Calculated properties

- HgCd2Te2Se in Cmc2_1, substitutional In impurity at the Cd site: DD-RSH-CAM (+/0) thermodynamic transition level above the valence band edge 1.35 eV, donor ionization energy (+/0) 0.00 eV
- TiP-type HfAs in P63/mmc: SCAN cell volume per atom 19.3 Å^3/atom
- Sc8GeAs3Te4 in R-3m: r²SCAN free-carrier plasma frequency 3.45 eV, rms Fermi velocity ⟨v_F²⟩^(1/2) 5.08 ×10⁵ m/s, product of electrical resistivity ρ and carrier mean free path λ 21.6 ×10⁻¹⁶ Ω m², lowest free-carrier plasma energy 2.57 eV, Drude plasma energy (maximum over directions) 3.82 eV, ρλ product along the best axis 17.9 ×10⁻¹⁶ Ω m²
- Rb4BaU3O12 in Im-3m: r²SCAN average Bader volume of Rb 24.1 Å^3, average Bader volume of Ba 22.5 Å^3, average Bader volume of U 14.5 Å^3, average Bader volume of O 15.7 Å^3